DFT results

PET-OMat-S (machine-learned potential) predicts that In4BAs3Sb2 (space group R3m) has a volume of 29.2 Å³/atom.
DFT-r2SCAN gives InTi8Sn7F48 (space group P4/mmm) a magnetic moment of 0.00 μB/atom.
DFT-r2SCAN predicts that In2Sn5 (space group R-3m) has a unscreened plasma energy of free electrons of 9.24 eV, a least unscreened plasma energy over polarisations of 8.66 eV, a lowest plasmon of 12.72 eV, a plasmonic quality −ε1/ε2 at 633 nm of 1.5, a sunlight absorbed by an opaque piece of 11 % and a daylight through a 10 nm film of 10 %.
DFT-r2SCAN gives Mg6Ga10Al (space group P-31m) an interband ε2 (3 eV) of 7.9 and an interband ε2 (5 eV) of 1.8.
DFT-r2SCAN gives the 99Ru Mössbauer resonance in Mg2RuY2 (space group I4/mmm) an isomer shift against Ru metal (Ru) of -0.04 mm/s, a quadrupole coupling (Ru) of 0.42 mm/s, a field gradient Vzz (Ru) of 5.48 ×10²¹ V/m² and a field gradient's asymmetry (Ru) of 0.00.
DFT-r2SCAN gives AuLa8Pt5 (space group I-4) a plasma frequency of 1.55 eV, a rms Fermi velocity of 1.64 ×10⁵ m/s, a resistivity times mean free path of 37.2 ×10⁻¹⁶ Ω m², a lowest plasma frequency of 1.48 eV, a highest plasma frequency of 1.58 eV and a resistivity times mean free path along best axis of 36.9 ×10⁻¹⁶ Ω m².
DFT-r2SCAN predicts that Co2Ta9S6 (space group P-62m) (remark: The state that began with all its spins parallel has lost its moments, and lies 16 meV per spin above this order in r2SCAN, which is far less than parallel spins do in the model. So its spins don't follow the model, and none of these values can be relied on) has a mean field temperature of 219 K and a magnon bandwidth of 154 meV.
DFT-r2SCAN gives CGa3N3Si (space group Pm) (temp. 600 K) a lattice thermal conductivity (a) of 47 W/(m K), a lattice thermal conductivity (b) of 62 W/(m K) and a lattice thermal conductivity (c) of 49 W/(m K).
r2SCAN+rVV10 gives In7S10 (space group R32) (temp. 600 K) a frequency below which heat is carried (50%) of 21 cm-1 and a frequency below which heat is carried (90%) of 38 cm-1.
r2SCAN+U predicts that La4Co3RuO12 (space group P-1) has an effective density of valence states at 300 K of 5.6e+19 per cm³, a distance to the next valence band of its spin of 0.11 eV and a distance to the valence top of the other spin of 0.05 eV.
DFT-HSE06 gives Sr2CuZrSe5 (space group Cmc21) a computed band gap of 0.00 eV.
DFT-r2SCAN gives the (110) surface of Mn2SnS4 (space group Cmmm) (ending in half a plane of Mn over 2 S) a moment within spheres of topmost atoms (Mn) of 4.00 μB.